PET-OMAD-S (machine-learned potential) predicts that ScInTe2 (space group R-3m, no. 166) has a bulk modulus B of 35 GPa.

r2SCAN shifted to the HSE06 gap predicts that Gd2TiO5 (space group P21/c, no. 14) has a n∞ of 1.98, an ε∞ of 3.92, a refractive index at 589 nm of 2.02, a long-wavelength birefringence of 0.109, a birefringence at 589 nm of 0.117 and an Abbe's number of 39.

PBEsol predicts that the Ta2MoGa (110) surface (space group P4/mmm, no. 123) (9.4 Å thick film) has a surface formation energy of 2.2 J m⁻².

r2SCAN+rVV10 gives an orthorhombic PdS2(001)/orthorhombic Na3AgO2(001) stack a separation work of 0.445 J m⁻², a shortest distance across the interface of 2.81 Å and an interface dipole Δ of 2.27 eV.

r2SCAN+rVV10 gives NaCuScTe3 (space group P21/m) a ρ × λ (worst axis) of 882 ×10⁻¹⁶ Ω m².

r2SCAN+U gives NiCo2F6 (space group P42/mnm, no. 136) (calculated at 600 K) a 50% thermal conductivity accumulation frequency at 100 nm grain size of 94 cm^-1 and a 90% thermal conductivity accumulation frequency at 100 nm grain size of 222 cm^-1.

r2SCAN predicts that the NaCuSnTe2 (101) surface (space group Pnma, no. 62) has a surface ionization potential (IP) of 3.7 eV.

HSE06 gives Pd(i) migration in zincblende gallium arsenide (charge state 0) a migration energy for three-dimensional diffusion of 0.06 eV.

SevenNet-l3i5 (machine-learned potential) gives CoRh2Ir (space group I-4m2, no. 119) (remark: without LO-TO splitting) a highest optical phonon frequency at Γ of 191 cm^-1.

HSE06 predicts that monoclinic calcium gallate has a theoretical E_gap of 4.9 eV.

r2SCAN predicts that Nd5Ge3C (space group P63/mcm, no. 193) has an ε2^inter(0.5 eV) of 31, an ε2^inter(0.75 eV) of 26, an ε2^inter(1 eV) of 27, an ε2^inter(1.25 eV) of 17, an ε2^inter(1.5 eV) of 17 and an ε2^inter(2 eV) of 15.

r2SCAN+U and HSE06 predicts that AgNi2RuO6 (space group R3, no. 146) has an ε∞ of 17.7, an ε_ionic of 9.95, a real part of the refractive index of 4.21, a refractive index anisotropy (Δn) of 0.037, a reflectance in the transparent region below the gap of 0.380 and an electronic polarizability of 21.6 Å³ per formula unit.

r2SCAN predicts that In2Mo3O12 (indium molybdate) (space group Pbcn, no. 60) has a convex hull distance ΔE_hull of 0.0 meV per atom, an atomisation energy per atom of 5.32 eV per atom and a D_calc of 3.74 g cm⁻³.

r2SCAN + SOC predicts that Ni14PdCu (space group Amm2, no. 38) has a Cu orbital moment for magnetization along the b axis of 0.003 μB.

r2SCAN predicts that CoNiSn2 (space group P21/m, no. 11) has a D_calc of 9.066 g cm⁻³, an average nearest-neighbor distance of 2.523 Å, a length of lattice vector a of 5.202 Å, a lattice parameter b of 3.502 Å, a unit cell dimension c of 7.142 Å and a conventional unit-cell parameter β of 91.41 degrees.

r2SCAN predicts that Er3GaS6 (space group Cmc21, no. 36) (remark: 4f levels left out) has a theoretical V(∂Eg^dir/∂V) of 2.61 eV and a bulk modulus (K) of 72.6 GPa.